Formula	Symmetry	Theory	Bulk modulus divided by modulus of rigidity	v_l [km/s]	Sound velocity v_T (shear mode) [km/s]	Mean sound speed [km/s]	Debye temperature [K]	Glass limit of κ_lat [W/m·K]
C20H30N10P2PtS2	P-1	r2SCAN+rVV10	2.60	3.20	1.61	1.81	257	0.82